First-principles data

## LaPdMnGe2 (I-4m2)
LDA results
net magnetic moment: 3.66 μB/formula unit

## RbAu (rubidium auride) (Fm-3m)
r2SCAN results
net magnetic moment: 0.00 μB/formula unit

## KPbVCl6 (P312)
r2SCAN+U+rVV10 results
net magnetic moment: 2.00 μB/formula unit

## Zn5SeS4 (I-4m2)
r2SCAN results
net magnetic moment: 0.00 μB/formula unit

## SrPtSn (Pnma)
r2SCAN results
net magnetic moment: 0.00 μB/formula unit

## La2MnO4 (P42/ncm)
r2SCAN+U results
net magnetic moment: 0.00 μB/formula unit

## LuFe2O4 (R-3m)
optB88-vdW results
remark: in its own antiferromagnetic order
net magnetic moment: 0.00 μB/formula unit

## ZrW2CrC4 (R3m)
r2SCAN results
remark: another spin order may be lower
net magnetic moment: 1.90 μB/formula unit

## Ta3WMn4 (Im-3m)
r2SCAN results
net magnetic moment: 0.00 μB/formula unit

## hexagonal Mn5Si3
r2SCAN+rVV10 results
net magnetic moment: 13.95 μB/formula unit

## Zr2Ta2C3 (C2/m)
r2SCAN results
net magnetic moment: 0.00 μB/formula unit

## Mg3Ga9O16 (P-4m2)
r2SCAN results
net magnetic moment: 0.00 μB/formula unit

## Ba3NiO4 (R-3c)
PBEsol+U results
net magnetic moment: 2.0 μB/formula unit

## CaMnO(SeO3) (P1)
r2SCAN+U results
net magnetic moment: 0.6 μB/formula unit

## Ag2NiO2 (C2/m)
r2SCAN results
remark: the magnetic order is undecided
net magnetic moment: 0.00 μB/formula unit

## GeSO4 (Pnma)
HSE06 results
net magnetic moment: 0.00 μB/formula unit

## TmNi2B2C (thulium nickel borocarbide) (I4/mmm)
BLYP results
remark: 4f moments left out
net magnetic moment: 0.00 μB/formula unit

## NdGeSi (Imma)
r2SCAN results
remark: other calculations of this phase find no net moment
net magnetic moment: 3.45 μB/formula unit

## Mn2GeMoO7 (Cm)
PBEsol+U results
remark: another spin order may be lower
net magnetic moment: 10.00 μB/formula unit

## Nb5Ge4 (Pnma)
r2SCAN results
net magnetic moment: 0.00 μB/formula unit

## SrIn3Ga (I4mm)
r2SCAN results
net magnetic moment: 0.00 μB/formula unit

## MnSn (P63/mmc)
r2SCAN results
remark: the magnetic order is undecided
net magnetic moment: 3.27 μB/formula unit

## Ti10CrSb5 (I422)
r2SCAN results
net magnetic moment: 0.00 μB/formula unit

## ScGaO3 (P63cm)
r2SCAN+rVV10 results
net magnetic moment: 0.00 μB/formula unit

## Lu2PtTe (R-3m)
r2SCAN results
net magnetic moment: 0.00 μB/formula unit

## TlS (thallium monosulfide) (Pnma)
r2SCAN results
net magnetic moment: 0.00 μB/formula unit

## YCd2 (Cmmm)
r2SCAN results
net magnetic moment: 0.00 μB/formula unit

## As4O4Cl12 (I-4)
r2SCAN+D4 results
net magnetic moment: 0.00 μB/formula unit

## CrRh3 (Pm-3m)
LDA results
remark: other calculations of this phase find no net moment
net magnetic moment: 1.07 μB/formula unit

## TbS2 (terbium disulfide) (P21/c)
r2SCAN results
remark: 4f moments left out
net magnetic moment: 0.00 μB/formula unit

## Pr3Th5As8 (R-3m)
r2SCAN+rVV10 results
remark: 4f moments left out
net magnetic moment: 0.00 μB/formula unit

## ScPd2Bi (I4/mmm)
r2SCAN+rVV10 results
net magnetic moment: 0.00 μB/formula unit